Simulation summary

Calculations on Ni3Si [I4/mmm, #139] with r2SCAN meta-GGA yield an unscreened plasma energy of the conduction electrons of 5.33 eV, a lowest unscreened intraband plasma energy over electric-field directions of 4.39 eV, a lowest bulk plasmon energy of 19.64 eV, a localised surface plasmon Q factor (−ε_1/ε_2) for 633 nm light of 0.48, a solar absorptivity of the opaque material of 36 % and a fraction of daylight transmitted by a 10-nm-thick film of 26 %.

With r2SCAN meta-GGA, we obtain for Ir6TaHf [P4/mmm, #123] an average volume per atom of 15.1 Å^3/atom.

Calculations on CrFe2I6 [C2/m] with r2SCAN meta-GGA yield a D(E) averaged from about 0.2 eV below to about 0.2 eV above E_F of 0.364 states/eV per atom, a DOS spin polarization near E_F of 50.20 % and a maximum site-projected spin moment of 3.728 Bohr magnetons.

Calculations on a sulfur substitutional on germanium in Ge3F8 [P2_1/c, #14] with the study of a defect in HSE06 (with r2SCAN+rVV10's lattice and size correction) yield a HSE06 donor ionization energy of 3.77 eV, a HSE06 acceptor ionisation energy of the defect, measured from the top of the valence band of 2.16 eV and an ionisation energy of the defect's deepest level with respect to the nearer band edge (HSE06) of 2.24 eV.

With r2SCAN+rVV10, we obtain for RbUI2Br8 [P-1] an energy separation to the next valence band of the same spin of 0.00 eV.

With r2SCAN meta-GGA, we obtain for ScMnP [Pnma] a magnitude of e²qQ/h at the Mn site of 11.0 MHz, a highest pure quadrupole resonance frequency of manganese of 3.06 MHz, an electric field gradient (EFG) V_zz at phosphorus nuclei of 1.98 ×10²¹ V/m² and a quadrupole asymmetry parameter for phosphorus of 0.28.

Calculations on body-centered cubic V(110) on top of orthorhombic PtGe2(110) with r2SCAN+rVV10 yield a work of separation per unit area of 3.51 J m⁻², a shortest nearest-neighbour distance across the interface of 2.40 Å and a Φ(V) − Φ(PtGe2) of 0.529 eV.

Calculations on GaTa(PO4)2(SO4) [Cc] with r2SCAN meta-GGA yield a formation energy from the elements of -2.27 eV atom⁻¹.

Calculations on tetragonal Mo2N(001) on top of cubic LuNiSb(110) with r2SCAN+rVV10 (remark: this method failed a lab check: work of separation) yield a work of separation per unit area of 2.45 J m⁻².

With r2SCAN meta-GGA, we obtain for AuMg3 [P-3c1, #165] an incompressibility of 64 GPa.

With r2SCAN meta-GGA, we obtain for In2Hf2C [P6_3/mmc, #194] a calculated band-gap energy of 0.00 eV.

With r2SCAN meta-GGA, we obtain for GaZnLi3 [P2_1/m, #11] a calculated band-gap energy of 0.00 eV.

With HSE06 hybrid DFT, we obtain for Re2AgO8 [P-1, #2] a calculated E_g (direct) of 2.27 eV and a calculated energy gap including spin-orbit interaction of 2.08 eV.

With r2SCAN with HSE06 band edges, we obtain for indium on the calcium site in In2Ca3Si3O12 [Ia-3d, #230] (in the growth limit that most favours this defect) a ΔH_f (E_F = E_VBM + E_g/2) of 0.03 eV.

Calculations on Ba3ZnTiWO9 [P63mc] with r2SCAN meta-GGA yield a largest electro-optic tensor element r_ij of 1.94 pm/V, a largest EO figure of merit n³r of 18.1 pm/V and a max. EO figure of merit n³r/ε_r (ε_r parallel to the field) of 0.63 pm/V.

With r2SCAN+U, we obtain for SnFeZnO4 [P4_122, #91] an elastic modulus c11 of 248 GPa, an elastic modulus c12 of 109 GPa, an elastic modulus c13 of 129 GPa, an elastic modulus c33 of 218 GPa, an elastic modulus c44 of 75.1 GPa and an elastic modulus c66 of 46.3 GPa.

Calculations on RbK2TeF [P4/mmm] with SevenNet-0 (machine-learned potential) yield a formation energy from the elements of -1.69 eV atom⁻¹.

With r2SCAN+rVV10 with HSE06 band edges, we obtain for rhombohedral AlF3(10-14) on cubic SiGe(110) a valence-band edge of AlF3 above that of SiGe of -7.74 eV and a conduction-band edge of AlF3 above that of SiGe of 2.00 eV.

With r2SCAN meta-GGA, we obtain for tolovkite (IrSbS) [P213] (at 300 K) a κ_lat of 23 W m⁻¹ K⁻¹, a monoisotopic lattice thermal conductivity of 23 W m⁻¹ K⁻¹, a lattice thermal conductivity κ_L for 100 nm grains of 9.2 W m⁻¹ K⁻¹, a phonon thermal diffusivity D_ph of 11 mm²/s, a ρc_v of 2.01 MJ/(m³ K) and a mode-heat-capacity-weighted average anharmonic linewidth as a percentage of frequency of 0.24.

With r2SCAN meta-GGA, we obtain for Al2ScInSb4 [I-4, #82] (in the InGaAl2Sb4 lattice) a mean NN distance of 2.670 Å and an average distance from the Sc site to its 4 nearest neighbors of 2.793 Å.

Calculations on Al3Cu2 [P-3m1, #164] ([11-20], [0001] shear strain component = +2.4%) with EAM (force field) (remark: without LO-TO splitting) yield an ω_max(Γ) of 407 cm⁻¹.

With r2SCAN with HSE06 band edges, we obtain for a vacant copper site in CuBaSi2P3 [P2_1/m, #11] a (0/-1) defect level above the top of the valence band of 0.03 eV and a (0/-1) defect level below the bottom of the conduction band of 1.10 eV.

With r2SCAN meta-GGA, we obtain for Sn2Cu5Mn [P4/mmm, #123] a ħω_p of 6.10 eV, a √⟨v_F²⟩ of 8.64 ×10⁵ m/s, a bulk resistivity × electron mean free path of 12.4 ×10⁻¹⁶ Ω m², a minimum plasma energy ħω_p of 5.78 eV, a maximum plasma energy ħω_p of 6.26 eV and a ρλ product along the best axis of 11.6 ×10⁻¹⁶ Ω m².

With r2SCAN+rVV10, we obtain for AgSe6Br2 [P-1, #2] an average Bader volume per Ag atom of 18.5 Å^3, an average Bader volume per Se atom of 26.1 Å^3 and an average Bader volume per Br atom of 32.4 Å^3.